First-principles data

| compound | method | remark | theoretical band gap Eg of the bottom layer [eV] | theoretical band gap Eg of the top layer [eV] |
|---|---|---|---|---|
| PtSSe/PtTeS van der Waals heterostructure | HSE06 with r2SCAN's spin-orbit shift | - | 1.230 | 2.111 |
| WSeS/MoTeS van der Waals heterostructure | HSE06 with r2SCAN's spin-orbit shift | - | 1.490 | 1.904 |
| MoTe2/MoO3 van der Waals heterostructure | HSE06 with r2SCAN's spin-orbit shift | unreliable, as it has next to no gap | 3.037 | 1.367 |
| Mg(OH)2/InSe van der Waals heterostructure | HSE06 with r2SCAN's spin-orbit shift | - | 2.39 | 4.69 |
| ZrSeS/WSSe van der Waals heterostructure | HSE06 with r2SCAN's spin-orbit shift | - | 1.904 | 1.376 |
| ScOBr on Mo0.5W0.5Te2 | HSE06 with r2SCAN's spin-orbit shift | - | 1.29 | 4.83 |
| LaOI on PdSe2 | HSE06 with r2SCAN's spin-orbit shift | - | 2.25 | 4.50 |
| MoSe2 on phosphorene | HSE06 with r2SCAN's spin-orbit shift | - | 1.554 | 1.795 |
| HfS2/GeSe van der Waals heterostructure | HSE06 with r2SCAN's spin-orbit shift | unreliable, as it has next to no gap | 1.819 | 2.007 |
| Mo0.75W0.25S2/HfSSe van der Waals heterostructure | HSE06 with r2SCAN's spin-orbit shift | - | 1.41 | 2.06 |
| WSi2N4/PtS2 van der Waals heterostructure | HSE06 with r2SCAN's spin-orbit shift | - | 2.621 | 2.730 |
| AlOCl on WSi2N4 | HSE06 with r2SCAN's spin-orbit shift | - | 2.73 | 7.51 |
| ZrS3/WS2 van der Waals heterostructure | HSE06 with r2SCAN's spin-orbit shift | - | 2.044 | 2.013 |
| PdS2/MoSeS van der Waals heterostructure | HSE06 with r2SCAN's spin-orbit shift | - | 1.938 | 2.214 |
| PdSe2 on WTeS | HSE06 with r2SCAN's spin-orbit shift | - | 1.65 | 2.25 |
| WSe2 on GeH | HSE06 with r2SCAN's spin-orbit shift | - | 1.952 | 1.720 |
| MoS2 on WSeS | HSE06 with r2SCAN's spin-orbit shift | - | 1.90 | 2.07 |
| SrFI/WSe2 van der Waals heterostructure | HSE06 with r2SCAN's spin-orbit shift | - | 1.72 | 5.42 |
| InOBr/WSe2 van der Waals heterostructure | HSE06 with r2SCAN's spin-orbit shift | - | 1.72 | 3.65 |
| WSeS/Bi2Se3 van der Waals heterostructure | HSE06 with r2SCAN's spin-orbit shift | - | 0.915 | 1.90 |
| MoTeS/MgPSe3 van der Waals heterostructure | HSE06 with r2SCAN's spin-orbit shift | - | 3.04 | 1.49 |